Computed values

crystal, space group, method, result
V3WMn4, "Pmmm, No. 47", r²SCAN, hull distance 83 meV/atom; atomization energy per atom 4.45 eV/atom; density of states at the Fermi level 0.68 per eV per atom; bare Sommerfeld coefficient 12.88 mJ/(mol K²); theoretical density 8.57 g cm⁻³; ΔHf (incl. SOC) -0.089 eV/atom
Y8Ga3Se4S, "R-3m, No. 166", r²SCAN, hull distance 46 meV/atom; atomization energy per atom 4.99 eV/atom; density of states at the Fermi level 0.29 per eV per atom; bare Sommerfeld coefficient 10.9 mJ/(mol K²); theoretical density 5.39 g cm⁻³